DFT results

r²SCAN+SOC gives holes in half-Heusler YNiSb (remark: The undoped crystal's own electrons and holes change the coefficient by 10 μV/K or more up to 10¹⁹ per cm³ at 600 K and up to 10²⁰ at 900 K, and the second set's often at heavier doping and lower temperature too. Those values hang on the gap, and on giving electrons and holes the same relaxation time. HSE06 gives these bands a gap of 0.39 eV) a Seebeck coefficient at 600 K (doping 1e+18 per cm³) of 109 μV/K, a Seebeck coefficient at 600 K (doping 1e+19 per cm³) of 299 μV/K, a Seebeck coefficient at 600 K (doping 1e+20 per cm³) of 186 μV/K and a Seebeck coefficient at 600 K (doping 1e+21 per cm³) of 65 μV/K.
r²SCAN shifted to the HSE06 gap gives Li2 S3 Sn1 (space group C2/c) a calculated onset above band gap of 0.44 eV, an onset of direct absorption at 10 per μm of 3.31 eV, a direct absorption at 589 nm of 0.00 per μm and an efficiency of an ideal solar cell 0.5 μm thick by direct absorption of 7.7 %.
DFT-r2SCAN predicts that As7 Ge1 Sn6 (space group R-3) has a volume of 23.1 Å³ per atom.
DFT-r2SCAN predicts that Al5 Cu5 Pr2 (space group Pmmm) (remark: 4f moments left out) has a net moment of 0.00 μB per atom.
DFT-r2SCAN gives Ag2 Al3 Ga4 (space group C2/m) a unscreened plasma energy of free electrons of 6.70 eV, a least unscreened plasma energy over polarisations of 5.32 eV, a lowest plasmon of 13.41 eV, a plasmonic quality −ε1/ε2 at 633 nm of 0.78, a sunlight absorbed by an opaque piece of 21 % and a daylight through a 10 nm film of 12 %.
DFT-r2SCAN predicts that Cu4 Nd1 P2 (space group Pnnm) has a mean Bader basin volume (Nd) of 18.1 Å³, a mean Bader basin volume (Cu) of 12.1 Å³ and a mean Bader basin volume (P) of 18.3 Å³.
DFT-r2SCAN gives Pt1 Se2 (space group R-3m) an electronic permittivity by r2SCAN of 11.80.
PET-OMAD-S (machine-learned potential) gives a neutral palladium-on-copper antisite (site 3 of 3) in Cu6 Pd1 (space group R-3m) (28-atom cell, Cu-rich) a defect formation energy of -0.19 eV.
DFT-r2SCAN gives Ca1 O9 P3 Tl1 (space group P-6c2) an electron mass (in the ab plane) of 1.3 m_e and an electron mass (along c) of 0.56 m_e.
r²SCAN+D3(BJ) predicts that S2 Sc2 Se1 (space group R-3m) has a volume of 22.3 Å³ per atom.
r²SCAN+U predicts that Ag2 O8 P2 V1 (space group P2₁/c) has a Curie Weiss temperature of -4.7 K.
DFT-r2SCAN gives a defect pair of the indium vacancy and a gallium atom occupying an indium lattice site in bixbyite In₂O₃ (space group Ia-3) (remark: the host may rearrange around Ga_In–v_In(+1); the host may rearrange around v_In(+1)) a binding energy (positive if they attract) (Ga_In(0) + v_In(+1) → Ga_In–v_In(+1)) of 0.41 eV.
LDA+U predicts that Ba3Ti2O7 (space group Imm2) (-2% biaxial strain in the (010) plane) has a mean electron mass of 0.66 electron masses.
DFT-r2SCAN predicts that Cu3Au-type MnPd₃ has an interband ε2 (3 eV) of 12 and an interband ε2 (5 eV) of 5.4.
DFT-r2SCAN predicts that Ga2 O1 Y4 (space group P2₁/m) has a field gradient Vzz (O) of 0.44 ×10²¹ V/m², a field gradient's asymmetry (O) of 0.48, a quadrupole coupling size (O) of 0.272 MHz and a highest NQR line (O) of 0.078 MHz.
r²SCAN+rVV10 predicts that Ta₂C(10-10) on a SrTe(100) substrate (remark: this method failed a lab check: work of separation) has a work of separation of 1.83 J/m².
DFT-r2SCAN predicts that Ca1 La1 Ni1 (space group I4mm) has a volume of 27.8 Å³ per atom.
DFT-PBEsol predicts that C1 Sb1 Ta2 (space group P6₃/mmc) has an energy of formation of -0.38 eV per atom.
r²SCAN+rVV10 predicts that C₃₀H₃₄Co₂N₄O₈ (space group P-1) has a bulk over shear modulus of 2.49, a longitudinal sound speed of 4.10 km/s, a transverse sound speed of 2.10 km/s, a mean sound speed of 2.35 km/s, a Debye temperature of 338 K and a minimum lattice thermal conductivity of 1.1 W/(m K).
r²SCAN+rVV10 shifted to the HSE06 gap predicts that InRuF6 (space group C2/m) has an onset of direct absorption at 1 per μm of 2.90 eV, a calculated onset above band gap of 0.05 eV, an onset of direct absorption at 10 per μm of 4.30 eV, a direct absorption at 589 nm of 0.00 per μm and an efficiency of an ideal solar cell 0.5 μm thick by direct absorption of 1.0 %.
r²SCAN with HSE06 band edges gives a magnesium atom occupying a scandium lattice site in F8 Sc2 Sr1 (space group C2/m) (in the growth that favours it most) a formation energy with Fermi level in mid gap of -0.67 eV.
HSE06+SOC gives Ba3 P1 Sb2 (space group P-62m) a undoped conductivity over relaxation time (300 K) of 1.3e-05 ×10¹⁸ per Ω m s, a undoped conductivity over relaxation time (600 K) of 0.016 ×10¹⁸ per Ω m s and a undoped conductivity over relaxation time (900 K) of 0.23 ×10¹⁸ per Ω m s.
r²SCAN+rVV10 predicts that hexagonal C(0001) on a Sr₂Si(001) substrate (remark: this method failed a lab check: work of separation) has a work of separation of 0.58 J/m².
DFT-r2SCAN gives C2 Ga1 Ge1 Zr4 (space group P-6m2) a shear modulus of 95.1 GPa, a Young's modulus of 234 GPa, a Poisson ratio of 0.23, a density of 6.57 g/cm³, a hydrostatic bulk modulus of 144 GPa and a universal anisotropy index of 0.02.